When orthorhombic Ti5Nb3 [Pmm2] is calculated with DFT (r2SCAN), the unit cell volume (8 atoms) is 141.4 Å³ and the volume per atom is 17.68 Å³.

When trigonal SnMg2S3 [P3m1] is calculated with PET-OMat-S (machine-learned potential), the cell volume is 158.1 Å³, the number of formula units Z is 1 and the volume per atom is 26.35 Å³.

When tetragonal SnSiSe4 [I-4] is calculated with DFT (r2SCAN), the conventional cell volume is 354.7 Å³ and the number of formula units Z is 2.

When tetragonal TlAuTe [P4/nmm] is calculated with DFT (r2SCAN), the cell volume (Z = 2) is 177.2 Å³.